tetragonal Hf4 Nb1 Zn3 (P4/mmm) by DFT (r2SCAN) -> unit cell volume (Z = 1) 147.0 Å³